HfZr3O8 (space group Immm) was studied in PET-OMAD-S (machine-learned potential), where its volume of the conventional unit cell equals 302.8 Å³, its number of formula units Z equals 2 and its volume per atom equals 12.62 Å³. Within r²SCAN, PbHgF6 (space group R-3) is found to have a volume of the conventional unit cell (hexagonal axes) of 383.3 Å³, a number of atoms in the cell of 24 and a volume per atom of 15.97 Å³. Within r²SCAN, Ag2PdCl6 (space group P-31m) is found to have a volume of the conventional unit cell of 236.2 Å³, a number of atoms in the cell of 9 and a volume per atom of 26.24 Å³. α-TiCu4 was studied in PET-OMat-S (machine-learned potential), where its volume of the conventional unit cell (Z = 2) equals 126.5 Å³. NbAg3 (space group P4/nmm) was studied in r²SCAN, where its volume of the conventional unit cell (8 atoms) equals 139.4 Å³. Within PET-MAD-S 1.6 (machine-learned potential), InGa2AlAs4 (space group P3m1) is found to have a volume of the conventional unit cell of 193.8 Å³, a number of formula units Z of 1 and a volume per atom of 24.23 Å³. SrY2F8 (space group C2) was studied in SevenNet-0 (machine-learned potential), where its volume of the conventional unit cell equals 295.3 Å³ and its number of formula units Z equals 2. YAgS2 (space group C2) was studied in r²SCAN, where its volume of the conventional unit cell (Z = 2) equals 177.8 Å³.